Simulation summary

We ran r²SCAN on Ca2SnIrO6 [P21/c] and found that its unit cell volume is 239.2 Å³ and its number of formula units Z is 2.
We ran r2SCAN+U+rVV10 on MnV5Cl12 [P-3m1] and found that its volume of the unit cell (18 atoms) is 391.3 Å³ and its volume per atom is 21.74 Å³.
When CsNa2TaSe4 [I-42m] is calculated with r²SCAN, the unit-cell volume is 532.6 Å³, the number of atoms in the cell is 16 and the volume per atom is 33.29 Å³.
We ran r2SCAN+U on Mg2CoMnO4 [P2] and found that its volume of the unit cell is 157.1 Å³ and its number of atoms in the cell is 16.